According to DFT (r2SCAN), Sr2Mg3Cu2 in #12 has a plasma frequency of 4.44 eV, a rms Fermi velocity of 6.41 ×10⁵ m/s, a resistivity times mean free path of 17.2 ×10⁻¹⁶ Ω m², a lowest plasma frequency of 3.76 eV, a highest plasma frequency of 5.24 eV and a resistivity times mean free path along best axis of 13.4 ×10⁻¹⁶ Ω m².
At the DFT (r2SCAN) level, Ag2InGa in #160 shows a plasma frequency of 8.18 eV, a rms Fermi velocity of 12.1 ×10⁵ m/s, a resistivity times mean free path of 9.26 ×10⁻¹⁶ Ω m², a lowest plasma frequency of 7.41 eV, a highest plasma frequency of 8.54 eV and a resistivity times mean free path along best axis of 8.44 ×10⁻¹⁶ Ω m².
At the DFT (r2SCAN) level, EuOsRhB2 in #22 shows a plasma frequency of 2.52 eV, a rms Fermi velocity of 2.14 ×10⁵ m/s, a resistivity times mean free path of 24.3 ×10⁻¹⁶ Ω m², a lowest plasma frequency of 1.74 eV, a highest plasma frequency of 3.00 eV and a resistivity times mean free path along best axis of 20.1 ×10⁻¹⁶ Ω m².
According to DFT (r2SCAN), La6CuZn5 in #71 has a plasma frequency of 3.56 eV, a rms Fermi velocity of 3.73 ×10⁵ m/s, a resistivity times mean free path of 16.7 ×10⁻¹⁶ Ω m², a lowest plasma frequency of 3.24 eV, a highest plasma frequency of 3.81 eV and a resistivity times mean free path along best axis of 14.8 ×10⁻¹⁶ Ω m².
At the DFT (r2SCAN) level, EuYbPd2Pb4 in #38 shows a plasma frequency of 3.71 eV, a rms Fermi velocity of 5.10 ×10⁵ m/s, a resistivity times mean free path of 19.3 ×10⁻¹⁶ Ω m², a lowest plasma frequency of 3.37 eV, a highest plasma frequency of 3.95 eV and a resistivity times mean free path along best axis of 17.6 ×10⁻¹⁶ Ω m².
According to DFT (r2SCAN), V5WRh2 in #38 has a plasma frequency of 3.57 eV, a rms Fermi velocity of 2.58 ×10⁵ m/s, a resistivity times mean free path of 12.7 ×10⁻¹⁶ Ω m², a lowest plasma frequency of 3.43 eV, a highest plasma frequency of 3.68 eV and a resistivity times mean free path along best axis of 11.9 ×10⁻¹⁶ Ω m².
According to DFT (r2SCAN), HoCd3 in #63 has a plasma frequency of 4.75 eV, a rms Fermi velocity of 6.82 ×10⁵ m/s, a resistivity times mean free path of 15.8 ×10⁻¹⁶ Ω m², a lowest plasma frequency of 4.00 eV, a highest plasma frequency of 5.46 eV and a resistivity times mean free path along best axis of 11.7 ×10⁻¹⁶ Ω m².
At the DFT (r2SCAN) level, ZrPd in Cmcm shows a plasma frequency of 3.50 eV, a rms Fermi velocity of 4.29 ×10⁵ m/s, a resistivity times mean free path of 18.2 ×10⁻¹⁶ Ω m², a lowest plasma frequency of 3.25 eV, a highest plasma frequency of 3.75 eV and a resistivity times mean free path along best axis of 15.4 ×10⁻¹⁶ Ω m².
At the DFT (r2SCAN) level, Sr2GaSn in #38 shows a plasma frequency of 2.17 eV, a rms Fermi velocity of 4.29 ×10⁵ m/s, a resistivity times mean free path of 46.1 ×10⁻¹⁶ Ω m², a lowest plasma frequency of 0.94 eV, a highest plasma frequency of 3.33 eV and a resistivity times mean free path along best axis of 19.9 ×10⁻¹⁶ Ω m².
According to DFT (r2SCAN), Sc4MgCu2Au in #166 has a plasma frequency of 3.77 eV, a rms Fermi velocity of 3.55 ×10⁵ m/s, a resistivity times mean free path of 13.2 ×10⁻¹⁶ Ω m², a lowest plasma frequency of 3.39 eV, a highest plasma frequency of 3.94 eV and a resistivity times mean free path along best axis of 12.2 ×10⁻¹⁶ Ω m².
According to DFT (r2SCAN), Ca2Ir3CuSn4 in #115 has a plasma frequency of 3.98 eV, a rms Fermi velocity of 4.81 ×10⁵ m/s, a resistivity times mean free path of 15.8 ×10⁻¹⁶ Ω m², a lowest plasma frequency of 2.80 eV, a highest plasma frequency of 4.46 eV and a resistivity times mean free path along best axis of 13.0 ×10⁻¹⁶ Ω m².
According to DFT (r2SCAN), SrNi2AsP in #107 has a plasma frequency of 4.61 eV, a rms Fermi velocity of 4.84 ×10⁵ m/s, a resistivity times mean free path of 11.5 ×10⁻¹⁶ Ω m², a lowest plasma frequency of 2.90 eV, a highest plasma frequency of 5.27 eV and a resistivity times mean free path along best axis of 8.92 ×10⁻¹⁶ Ω m².
According to DFT (r2SCAN), Hf5Mn4Cu in #123 has a plasma frequency of 3.11 eV, a rms Fermi velocity of 2.73 ×10⁵ m/s, a resistivity times mean free path of 15.0 ×10⁻¹⁶ Ω m², a lowest plasma frequency of 1.67 eV, a highest plasma frequency of 3.62 eV and a resistivity times mean free path along best axis of 11.2 ×10⁻¹⁶ Ω m².
At the DFT (r2SCAN) level, CaMg3Ni8 in R3m shows a plasma frequency of 3.49 eV, a rms Fermi velocity of 2.86 ×10⁵ m/s, a resistivity times mean free path of 13.3 ×10⁻¹⁶ Ω m², a lowest plasma frequency of 3.17 eV, a highest plasma frequency of 3.65 eV and a resistivity times mean free path along best axis of 12.4 ×10⁻¹⁶ Ω m².
According to DFT (r2SCAN), CaNiSi2 in P63/mmc has a plasma frequency of 4.92 eV, a rms Fermi velocity of 7.33 ×10⁵ m/s, a resistivity times mean free path of 15.1 ×10⁻¹⁶ Ω m², a lowest plasma frequency of 4.81 eV, a highest plasma frequency of 5.13 eV and a resistivity times mean free path along best axis of 13.1 ×10⁻¹⁶ Ω m².
At the r2SCAN+U level, Ba3Bi2FeO9 in #164 shows a plasma frequency of 1.90 eV, a rms Fermi velocity of 5.18 ×10⁵ m/s, a resistivity times mean free path of 75.4 ×10⁻¹⁶ Ω m², a lowest plasma frequency of 1.16 eV, a highest plasma frequency of 2.18 eV and a resistivity times mean free path along best axis of 59.3 ×10⁻¹⁶ Ω m².
According to DFT (r2SCAN), Ag3Sn in #187 has a plasma frequency of 8.57 eV, a rms Fermi velocity of 13.8 ×10⁵ m/s, a resistivity times mean free path of 9.52 ×10⁻¹⁶ Ω m², a lowest plasma frequency of 7.79 eV, a highest plasma frequency of 8.93 eV and a resistivity times mean free path along best axis of 8.70 ×10⁻¹⁶ Ω m².
At the DFT (r2SCAN) level, Ni5Pt2Cu2 in #12 shows a plasma frequency of 4.86 eV, a rms Fermi velocity of 3.41 ×10⁵ m/s, a resistivity times mean free path of 10.2 ×10⁻¹⁶ Ω m², a lowest plasma frequency of 4.44 eV, a highest plasma frequency of 5.30 eV and a resistivity times mean free path along best axis of 8.59 ×10⁻¹⁶ Ω m².
According to DFT (r2SCAN), La2Pt4Ga5 in #69 has a plasma frequency of 3.75 eV, a rms Fermi velocity of 5.72 ×10⁵ m/s, a resistivity times mean free path of 21.4 ×10⁻¹⁶ Ω m², a lowest plasma frequency of 2.39 eV, a highest plasma frequency of 4.33 eV and a resistivity times mean free path along best axis of 16.9 ×10⁻¹⁶ Ω m².
At the DFT (r2SCAN) level, β′-NbRu shows a plasma frequency of 7.16 eV, a rms Fermi velocity of 5.29 ×10⁵ m/s, a resistivity times mean free path of 5.40 ×10⁻¹⁶ Ω m², a lowest plasma frequency of 7.15 eV, a highest plasma frequency of 7.16 eV and a resistivity times mean free path along best axis of 4.67 ×10⁻¹⁶ Ω m².
At the DFT (r2SCAN) level, CeNi4B in #191 shows a plasma frequency of 2.40 eV, a rms Fermi velocity of 1.86 ×10⁵ m/s, a resistivity times mean free path of 18.1 ×10⁻¹⁶ Ω m², a lowest plasma frequency of 1.88 eV, a highest plasma frequency of 3.18 eV and a resistivity times mean free path along best axis of 11.6 ×10⁻¹⁶ Ω m².
According to DFT (r2SCAN), Nb6VAu in #65 has a plasma frequency of 4.09 eV, a rms Fermi velocity of 3.56 ×10⁵ m/s, a resistivity times mean free path of 11.9 ×10⁻¹⁶ Ω m², a lowest plasma frequency of 3.37 eV, a highest plasma frequency of 4.75 eV and a resistivity times mean free path along best axis of 9.53 ×10⁻¹⁶ Ω m².
At the DFT (r2SCAN) level, YScAgIn in F-43m shows a plasma frequency of 2.97 eV, a rms Fermi velocity of 3.57 ×10⁵ m/s and a resistivity times mean free path of 20.6 ×10⁻¹⁶ Ω m².
At the DFT (r2SCAN) level, filled skutterudite BaRu4P12 shows a plasma frequency of 1.73 eV, a rms Fermi velocity of 2.99 ×10⁵ m/s and a resistivity times mean free path of 56.5 ×10⁻¹⁶ Ω m².